Computed values

Calculations on orthorhombic Ge6 N8 Sr1 (space group Imm2, #44) with r2SCAN yield a convex hull distance ΔE_hull of 0.0 meV atom⁻¹, an energy of cohesion of 4.55 eV per atom and a ρ_calc of 5.17 g/cm3. With r2SCAN, we obtain for orthorhombic Ta-Nb-W compound Ta14NbW (space group Cmmm, #65) a position of the reflectivity dip of 560 nm and a reflectivity at the dip of 39 %.